Q: What does r²SCAN+rVV10 give for GaAgCs2F6 [P-3m1]?
A: The highest vibration at Γ, without the longitudinal shift is 563 cm⁻¹, the scattering efficiency of the strongest Raman line above 50 cm⁻¹ is 13.9 10⁻⁹ per cm and steradian, the scattering efficiency of all the Raman lines above 50 cm⁻¹, longitudinal ones aside is 45.1 10⁻⁹ per cm and steradian and the share of the strongest Raman line in the spectrum's area is 31 %.

Task: estimate the r²SCAN result for LiNaSO4 [I-4].
Answer: highest vibration at Γ, without the longitudinal shift 1104 cm⁻¹, frequency of the strongest infrared line 1104 cm⁻¹, share of the strongest infrared line in the strength of all 44 %, strength of the strongest infrared line 1494 km/mol per formula unit and strength per volume of all the infrared lines 40.58 km/mol per Å³

Task: estimate the r²SCAN result for Rh2CaP2 [I4/mmm].
Answer: highest vibration at Γ, without the longitudinal shift 405 cm⁻¹, lowest optical vibration 92 cm⁻¹ and frequency of Ca in step with its own copies 196 cm⁻¹

Task: estimate the r²SCAN result for SbOF [Pnma].
Answer: highest vibration at Γ, without the longitudinal shift 641 cm⁻¹, strongest Raman line between 120 and 400 cm⁻¹ 247 cm⁻¹, scattering efficiency of the strongest Raman line between 120 and 400 cm⁻¹ 152.0 10⁻⁹ per cm and steradian, scattering efficiency of all the Raman lines between 120 and 400 cm⁻¹, longitudinal ones aside 334.5 10⁻⁹ per cm and steradian and share of the strongest Raman line between 120 and 400 cm⁻¹ in the spectrum's area 28 %

Task: estimate the r²SCAN result for W2AlKO8 [P-3m1].
Answer: highest vibration at Γ, without the longitudinal shift 1048 cm⁻¹, strongest Raman line between 120 and 400 cm⁻¹ 384 cm⁻¹, scattering efficiency of the strongest Raman line between 120 and 400 cm⁻¹ 108.5 10⁻⁹ per cm and steradian, scattering efficiency of all the Raman lines between 120 and 400 cm⁻¹, longitudinal ones aside 170.6 10⁻⁹ per cm and steradian and share of the strongest Raman line between 120 and 400 cm⁻¹ in the spectrum's area 30 %

Task: estimate the r²SCAN result for RbKI2O6 [R3m].
Answer: highest vibration at Γ, without the longitudinal shift 794 cm⁻¹